First-principles data

At the DFT (r2SCAN) level, Al5Ni4Rh (space group #123) shows a volume of the conventional unit cell of 120.6 Å³, a number of atoms in the cell of 10 and a volume per atom of 12.06 Å³.
According to SOGGA, Nb3C2 (space group P4/mbm) has a conventional cell volume (Z = 2) of 117.2 Å³.
At the r2SCAN+rVV10 level, Al4CoCu2 (space group #123) shows a volume of the conventional unit cell of 94.47 Å³ and a number of atoms in the cell of 7.
At the r2SCAN+D3(BJ) level, Bi2Se (space group #164) shows a volume of the unit cell (Z = 3) of 285.0 Å³.
At the DFT (PBEsol) level, Ag2ZnHfTe4 (space group I-42m) shows a unit-cell volume of 494.0 Å³, a number of atoms in the cell of 16 and a volume per atom of 30.88 Å³.
According to r2SCAN+rVV10, AcICl3 (space group #4) has a cell volume V (Z = 4) of 627.6 Å³ and a volume per atom of 31.38 Å³.
According to rVV10, fluorite-type strontium chloride (space group #225) has a unit cell volume (Z = 4) of 340.6 Å³.
At the DFT (r2SCAN) level, cubic ytterbium dihydride shows a unit cell volume (12 atoms) of 142.0 Å³ and a volume per atom of 11.83 Å³.
At the r2SCAN+rVV10 level, wurtzite indium antimonide (space group #186) shows a conventional cell volume of 139.1 Å³ and a number of formula units Z of 2.
According to SevenNet-l3i5 (machine-learned potential), Ca4CI4 (space group #139) has a unit cell volume (18 atoms) of 536.2 Å³.
At the DFT (r2SCAN) level, CsTe3I (space group #12) shows a conventional cell volume (20 atoms) of 968.2 Å³.
According to DFT (r2SCAN), Bi3GaHf2 (space group #115) has a volume of the conventional unit cell of 144.6 Å³ and a number of formula units Z of 1.
At the PET-OMat-S+D3(BJ) (machine-learned potential) level, Bi2Sb2SeTe5 (space group Pm) shows a cell volume (10 atoms) of 319.5 Å³.
At the r2SCAN+rVV10 level, SnInAg2Y2 (space group #156) shows a unit cell volume of 141.3 Å³ and a number of atoms in the cell of 6.
At the DFT (r2SCAN) level, Mn2FeRu5 (space group Amm2) shows a unit-cell volume of 212.8 Å³, a number of formula units Z of 2 and a volume per atom of 13.30 Å³.
At the DFT (PBEsol) level, Hg2Zn3MgS5Se (space group #8) shows a volume of the conventional unit cell (24 atoms) of 530.9 Å³.
According to DFT (r2SCAN), Al3In2Au8 (space group #65) has a conventional cell volume (26 atoms) of 504.1 Å³.
At the PET-OMAD-S (machine-learned potential) level, Y3SnSb4 (space group Pm-3m) shows a cell volume V (8 atoms) of 232.8 Å³.
According to DFT (PBE), TiWC2 (space group #166) has a volume of the conventional unit cell (hexagonal axes) of 123.4 Å³, a number of atoms in the cell of 12 and a volume per atom of 10.28 Å³.
According to PET-MAD-S 1.6 (machine-learned potential), alpha-cristobalite silica (space group #96) has a unit-cell volume of 172.4 Å³ and a number of formula units Z of 4.
At the DFT (r2SCAN) level, La3P2Se (space group C2/m) shows a cell volume of 337.6 Å³ and a number of atoms in the cell of 12.
According to DFT (PBE), MoNbB2 (space group #38) has a unit-cell volume (Z = 2) of 87.20 Å³ and a volume per atom of 10.90 Å³.
According to DFT (r2SCAN), SrHBr (strontium hydride bromide) (space group #129) has a volume of the conventional unit cell (Z = 2) of 130.9 Å³ and a volume per atom of 21.81 Å³.
According to DFT (PBE), SnNiCuAg (space group #25) has a unit-cell volume of 124.9 Å³, a number of atoms in the cell of 8 and a volume per atom of 15.61 Å³.
According to r2SCAN+rVV10, Rb2LiAlF6 (space group Fm-3m) has a cell volume V of 514.8 Å³ and a number of atoms in the cell of 40.
According to DFT (r2SCAN), ThSi2-type yttrium disilicide (space group #141) has a unit cell volume of 230.3 Å³ and a number of atoms in the cell of 12.
At the rVV10 level, Ru6Hf2B (space group #225) shows a unit-cell volume of 530.9 Å³, a number of formula units Z of 4 and a volume per atom of 14.75 Å³.
At the HISS level, Zn2HgMgS4 (space group #115) shows a unit cell volume (8 atoms) of 173.3 Å³.
According to PET-OMat-S (machine-learned potential), GaAlTi10 (space group #12) has a conventional cell volume of 404.5 Å³ and a number of atoms in the cell of 24.
At the SevenNet-0 (machine-learned potential) level, MnCuSe2 (space group #166) shows a cell volume (hexagonal axes, 12 atoms) of 219.3 Å³.
At the DFT (PBEsol) level, AlTi2HfN (space group #63) shows a unit cell volume of 290.0 Å³ and a number of atoms in the cell of 20.
According to DFT (r2SCAN), Ho2SbO2 (space group I4/mmm) has a unit cell volume of 197.7 Å³ and a number of atoms in the cell of 10.